Computed values

Within r2SCAN, Au1 Mg1 Sr1 (space group Pnma, orthorhombic) is found to have a states at the Fermi level per eV per atom of its element (Sr 4d) of 0.76 and a states at the Fermi level per eV per atom of its element (Au 5d) of 0.046.